Computed values

With EAM (force field), we obtain for PtPdNi2 intermetallic [R3m, rhombohedral] a cell volume (hexagonal axes) of 154.3 Å³ and a number of formula units Z of 3.